First-principles data

Zr4Ni2N (Fd-3m, No. 227)
functional: r2SCAN
bulk modulus K: 155 GPa

Pr3ReO7 (Cmcm)
functional: r2SCAN
bulk modulus K: 140 GPa

Tc3Ni (P63/mmc)
functional: r2SCAN
bulk modulus K: 307 GPa

Ti2C (Fd-3m, No. 227)
functional: PBEsol
bulk modulus K: 149 GPa

Ti4CdC2P (P-6m2, No. 187)
functional: PET-OMat-S (machine-learned potential)
bulk modulus K: 132 GPa

Y6Zn5Ga (Cmmm, No. 65)
functional: r2SCAN
bulk modulus K: 67 GPa

PrScS3 (Pnma)
functional: r²SCAN+rVV10
bulk modulus K: 83 GPa

CuHg2BS4 (I-4, No. 82)
functional: r2SCAN
bulk modulus K: 81 GPa

ordered AlAs0.75Sb0.25 (I-42m, No. 121)
functional: MACE-MPA-0+D3(BJ) (machine-learned potential)
bulk modulus K: 80 GPa

NiGaAs (F-43m, No. 216)
functional: r2SCAN
bulk modulus K: 122 GPa

Sr4MnTi3O12 (Im-3m, No. 229)
functional: r2SCAN
bulk modulus K: 190 GPa

BaLa8CoSi6O26 (P3, No. 143)
functional: r2SCAN
bulk modulus K: 121 GPa

Sc2MgInC (P4/mmm, No. 123)
functional: r2SCAN
bulk modulus K: 92 GPa

paolovite (Pd2Sn)
functional: r2SCAN
bulk modulus K: 144 GPa

CoBi2O6 (P-31m)
functional: PET-OMat-S (machine-learned potential)
bulk modulus K: 100 GPa

Ca2Rh2Sn3 (C2/m, No. 12)
functional: r2SCAN
bulk modulus K: 79 GPa

C11H9CeN2O7 (P-1, No. 2)
functional: r²SCAN+rVV10
bulk modulus K: 27 GPa

Cs2KCoF6 (Immm, No. 71)
functional: r²SCAN+U
bulk modulus K: 41 GPa

ordered Sr0.5Ca0.5GaSi (P6_3/mmc, No. 194)
functional: r2SCAN
bulk modulus K: 57 GPa

BaPtBiSb (Cmcm, No. 63)
functional: r²SCAN+rVV10
bulk modulus K: 62 GPa

BiZrSi2O8 (I-4m2)
functional: r2SCAN
bulk modulus K: 186 GPa

Bi3Sb2S (C2/m, No. 12)
functional: PBEsol
bulk modulus K: 61 GPa

SmCuO2 (R-3m, No. 166)
functional: r2SCAN
bulk modulus K: 123 GPa

NbGaSb (P4/nmm, No. 129)
functional: r2SCAN
bulk modulus K: 126 GPa

LiCdBi (Pnma)
functional: r²SCAN+D4
bulk modulus K: 32 GPa

antiperovskite Dy3AlC
functional: r2SCAN
bulk modulus K: 84 GPa

Mn5Co3 (Cmmm)
functional: r²SCAN+rVV10
bulk modulus K: 152 GPa

GaSn2Bi (I-42d, No. 122)
functional: r²SCAN+rVV10
bulk modulus K: 44 GPa

LaTh3Al8 (P6/mmm, No. 191)
functional: r2SCAN
bulk modulus K: 83 GPa

In2Se3S2 (Cm)
functional: PBEsol
bulk modulus K: 24 GPa

ReMn2Ga (Fm-3m, No. 225)
functional: PBEsol
bulk modulus K: 283 GPa

ordered Ba0.5Sr0.5AuSb (P-3m1, No. 164)
functional: r²SCAN+rVV10
bulk modulus K: 55 GPa